DFT results

When amorphous indium gallium zinc oxide (Ga/(In+Ga+Zn) = 0.27, Zn/(In+Ga+Zn) = 0.27) is calculated with r²SCAN+rVV10 (remark: a learned potential made the glass), the mass density is 6.19 g/cm^3.
When HfLi₂Rb₂Se₄ in #12 is calculated with r²SCAN+rVV10, the closest Li–Se contact distance is 2.46 Å, the closest Hf–Se contact distance is 2.68 Å and the closest Rb–Se contact distance is 3.44 Å.